DFT results

DFT (r2SCAN) predicts that La$_2$ZnSnS$_5$ [#36] has a gap slope with pressure of -95.9 meV/GPa, a calculated gap slope with log volume of 6.03 eV, a calculated least direct gap slope with log volume of 5.25 eV and a hydrostatic bulk modulus of 62.9 GPa. r²SCAN+rVV10 gives orthorhombic perovskite calcium titanate a formation energy of -3.53 eV/atom. Experimentally, CaTiO3 (Pnma) has a formation enthalpy of -1660.6 kJ/mol, or -3.4423 eV/atom (orthorhombic perovskite, 298 K). DFT (r2SCAN) predicts that silver indium telluride (AgInTe$_2$) [#122] (temperature: 300) has a lattice thermal conductivity along c at 300 K by the Boltzmann equation in r2SCAN of 1.97 W/(m K). In experiments on it, the thermal conductivity is 0.8 W/(m K) (chalcopyrite, polycrystal, total thermal conductivity). DFT (r2SCAN) predicts that Y$_3$Rh$_4$In$_7$ [#12] has a unscreened plasma energy of free electrons of 3.52 eV, a least unscreened plasma energy over polarisations of 2.44 eV, a lowest plasmon of 12.47 eV, a plasmonic quality −ε1/ε2 at 633 nm of 0.33, a sunlight absorbed by an opaque piece of 37 % and a daylight through a 10 nm film of 27 %. r²SCAN + spin-orbit coupling gives BaLa$_2$VO$_5$ [#71] an orbital moments (spins along c, V) of -0.029 μB and an orbital moments (spins along [1 0.01 0], V) of -0.028 μB. r²SCAN+U predicts that VMoF$_6$ [#148] has an effective density of valence states at 300 K of 1.2e+21 per cm³ and a distance to the next valence band of its spin of 0.00 eV. DFT (LDA) predicts that Sr$_2$TeBr$_2$ [#166] (uniaxial strain ε = +1.5% along [0001]) (remark: without LO-TO splitting) has a highest zone-center phonon of 163 cm-1. r²SCAN+rVV10 predicts that Cs3NaNp2S6 [C2/m] has a distance to the next valence band of its spin of 0.00 eV. r²SCAN shifted to the HSE06 gap predicts that LiAgTe [F-43m] has a refractive index at long wavelengths of 2.96, an electronic permittivity of 8.78, a refractive index at 589 nm of 3.35, an onset of direct absorption at 1 per μm of 1.15 eV, a calculated onset above band gap of 0.04 eV and an onset of direct absorption at 10 per μm of 2.29 eV. DFT (r2SCAN) predicts that LaMg4In2 [P42/mnm] has a nearest neighbours (Mg–In) of 2.89 Å and a nearest neighbours (La–In) of 3.48 Å. r²SCAN+D3(BJ) predicts that ordered Hf$_{0.5}$Zr$_{0.5}$S$_{0.5}$Te$_{0.5}$Se [#6] (-0.75% (100) biaxial strain) has a longest distance from Te to its first shell of neighbours of 2.897 Å and a strain normal to the (100) plane of 0.383 %. DFT (r2SCAN) gives Pd6SbAs2 [C2/m] a formation energy of -0.30 eV/atom. DFT (r2SCAN) predicts that La3BeInS7 [P63] has a mean phonon frequency (La) of 101 cm-1, a mean phonon frequency (Be) of 438 cm-1, a mean phonon frequency (In) of 128 cm-1 and a mean phonon frequency (S) of 220 cm-1. hybrid DFT (HSE06) gives CaNb$_2$O$_4$ [#57] a calculated least direct gap of 2.40 eV, a density of 5.52 g/cm³ and an energy above competing phases of 18 meV/atom. DFT (PBEsol) gives KBaSeBr [P4/mmm] an elastic constant C33 of 58.31 GPa, an elastic constant C44 of 8.89 GPa, a Poisson's ratio (Hill average) of 0.269, a longitudinal speed of sound in a polycrystal of 3.489 km/s, a transverse speed of sound in a polycrystal of 1.962 km/s and an elastic Debye temperature of 198.9 K. PBE0 predicts that an In monovacancy (VIn) in bixbyite indium oxide has a metastable transition level above valence band (0/-1) of 2.52 eV, a metastable transition level above valence band (-1/-2) of 2.73 eV and a metastable transition level above valence band (-2/-3) of 2.16 eV. DFT (r2SCAN) predicts that Tm$_2$Au$_2$Sn [#136] has a field gradient Vzz (Sn) of 4.54 ×10²¹ V/m² and a field gradient's asymmetry (Sn) of 0.00. DFT (r2SCAN) predicts that a randomly mixed alloy of TiZrInN [#194] has a mixing energy of 33.7 meV/atom, an interaction parameter of 0.269 eV per shared site, a density of 6.97 g/cm³ and a volume above Vegard's law of 0.8 %. hybrid DFT (HSE06) predicts that AgCu$_3$Zn$_4$ [#123] (remark: doubtful: it includes the strain energy of another functional's geometry) has a formation energy of -0.07 eV/atom. r²SCAN with HSE06 band edges predicts that a substitutional Cl impurity at the O site (ClO) in Ba$_3$Sc(CO$_3$)F$_7$ [#63] (8g site at (0.1, 0.59, 0.25)) (remark: further charges may be stable) has a transition level above valence band (+1/-1) of 3.76 eV and a transition level below conduction band (+1/-1) of 3.39 eV. PET-OMat-S (machine-learned potential) predicts that LiCuGa$_2$S$_4$ [#121] has a volume of 19.5 Å³/atom. r²SCAN+U gives quadruple perovskite YMn3Al4O12 a distance to the next valence band of its spin of 0.00 eV. DFT (r2SCAN) predicts that Mn$_5$Rh [#65] has a mean Bader charge (Mn) of 0.24 e and a mean Bader charge (Rh) of -1.21 e. r²SCAN+U gives a randomly mixed alloy of SrRu$_{0.25}$Mo$_{0.75}$O$_3$ [#123] a mixing energy of -28.6 meV/atom, an interaction parameter of -0.762 eV per shared site, a net spin moment of 0.00 μB/atom, a density of 6.11 g/cm³ and a volume above Vegard's law of -0.5 %.